Q: What does r2SCAN+rVV10 give for PbPo$_{3}$Sn$_{2}$ in Immm?
A: The E above hull is 8 meV per atom, the atomisation energy per atom is 3.10 eV per atom, the total DOS at the Fermi energy is 0.009 per eV per atom, the band value of the electronic specific heat coefficient is 0.12 mJ/(mol K²), the ρ$_{calc}$ is 8.55 g/cm3 and the E$_{form}$ (SOC) is -0.115 eV per atom.